Calculated properties

compound; space group; system; functional; result
HgTaHS2; #187; element: Ta; a learned potential, harmonic, on a structure that the potential relaxed and DFT didn't; "upper-to-lower edge frequency ratio of the lowest phonon band gap (machine-learning potential, 1 if no gap) 1.25; zero-point vibrational energy (ZPVE) from a machine-learning interatomic potential 78.7 meV/atom; S_vib (298 K, MLIP) 140.5 J/(mol K); average vibrational frequency of Ta from a machine-learning potential 171 cm⁻¹"
Pd4AgBi; #12; -; r²SCAN; "ΔE_hull 38 meV/atom; atomization energy per atom 3.75 eV/atom; D(E_F) 0.39 per eV per atom; γ_bare 5.52 mJ/(mol K²); D_calc 12.22 g/cc; formation enthalpy with spin-orbit coupling -0.116 eV/atom"
NiInSn; #139; -; PBEsol+DMFT; Sommerfeld parameter γ 3.165 mJ/(mol K²)
V6Cr5Si; #71; -; r²SCAN; "ΔE_hull 71 meV/atom; atomization energy per atom 4.28 eV/atom; D(E_F) 0.73 per eV per atom; γ_bare 20.6 mJ/(mol K²); D_calc 6.53 g/cc"